Computed values

We ran r2SCAN+rVV10 on Ca2GeS4 (space group #62) and found that its √⟨u²⟩ per Cartesian component for Ca at 298 K is 0.117 angstrom, its √⟨u²⟩ per Cartesian component for Ge at 298 K is 0.098 angstrom and its √⟨u²⟩ per Cartesian component for S at 298 K is 0.113 angstrom.